Q: What does DFT (r2SCAN) give for CoPt₅ (Cmmm)?
A: The magnetic moment is 3.61 μB per formula unit.

Q: What does r2SCAN+rVV10 give for LiSrCuSe₂ (Pnma)?
A: The total magnetic moment is 0.00 μB per formula unit.

Task: estimate the DFT (r2SCAN) result for CoRh₅ (P3̄m1).
Answer: magnetic moment 2.7 μB/formula unit

Q: What does r2SCAN+rVV10 give for Hg₂GeSiAs₄ (I4̄)?
A: The total magnetic moment per formula unit is 0.00 μB.

Q: What does r2SCAN+U give for Sc₃VO₆ (R3̄) (remark: the magnetic order is undecided)?
A: The total spin moment is 2.0 μB per formula unit.

Task: estimate the DFT (r2SCAN) result for KLiCdS2 (I-4m2).
Answer: net moment per formula unit 0.00 μB

Q: What does optB86b-vdW give for tetragonal sodium aluminium hydride?
A: The total magnetic moment is 0.00 μB per formula unit.

Task: estimate the r2SCAN+rVV10 result for LiIn₄AlSe₃S₅ (R3m).
Answer: magnetic moment 0.00 μB/formula unit

Q: What does r2SCAN+rVV10 give for CsCoF₃ (P6₃/mmc)?
A: The total magnetic moment is 3.0 μB/formula unit.

Task: estimate the DFT (r2SCAN) result for Sc₄CoGa (C2/c).
Answer: magnetic moment 1.5 μB/formula unit

Q: What does HISS give for CuMnBiSe₃ (P2₁/m) (remark: not the ground state)?
A: The total magnetic moment per formula unit is 5.00 Bohr magnetons.

Task: estimate the hybrid DFT (HSE06) result for Gd₆GeTe₃Se₂ (C2/m) (remark: not the ground state).
Answer: total magnetic moment 43.45 μB/formula unit

Task: estimate the DFT (r2SCAN) result for Ca₂GaNbN₄ (I4̄).
Answer: total spin moment per formula unit 0.00 μB

Task: estimate the hybrid DFT (HSE06) result for NiRh₃Ag₂Cu₆ (I4mm) (remark: another spin order may be lower).
Answer: total magnetic moment per formula unit 3.38 Bohr magnetons

Task: estimate the PBEsol+U result for Rb₂MnTe₂ (Ibam) (remark: other calculations of this phase find no net moment).
Answer: total magnetic moment per formula unit 5.0 μB

Q: What does DFT-PBE give for VSi₄C₅ (P3m1) (remark: another spin order may be lower)?
A: The magnetic moment is 0.78 μB/formula unit.

Q: What does DFT (r2SCAN) give for Pd₅Ga₃ (Pbam)?
A: The total spin moment per formula unit is 0.00 μB.

Task: estimate the DFT (r2SCAN) result for Pd2Si (P-62m).
Answer: total magnetic moment per formula unit 0.00 Bohr magnetons

Task: estimate the DFT (r2SCAN) result for Co₂Ag₁₅O₃ (P3̄m1).
Answer: net magnetic moment 0.66 μB per formula unit

Task: estimate the DFT (r2SCAN) result for Zr10RhSnSb4 (I422).
Answer: magnetic moment 0.00 μB per formula unit

Task: estimate the DFT (r2SCAN) result for ThIrPt₂B (P4mm).
Answer: magnetic moment 0.00 μB/formula unit

Q: What does r2SCAN+rVV10 give for Sc3TaC3 (I4132)?
A: The magnetic moment per formula unit is 0.41 μB.

Task: estimate the DFT (r2SCAN) result for YPt₄Be₄ (P4/nmm).
Answer: total magnetic moment per formula unit 0.00 Bohr magnetons

Q: What does r2SCAN+rVV10 give for iron monoaluminide (Imma) (remark: other calculations of this phase find no net moment)?
A: The magnetic moment is 2.18 μB per formula unit.